DFT results

chalcopyrite LiInTe2 [I-42d], (110) surface by RPBE → RPBE adsorption energy of O 1.16 eV, RPBE E_ad(CO) -0.20 eV, energy of adsorption of O minus that of CO using the Hammer–Hansen–Nørskov revised PBE (RPBE) functional 1.36 eV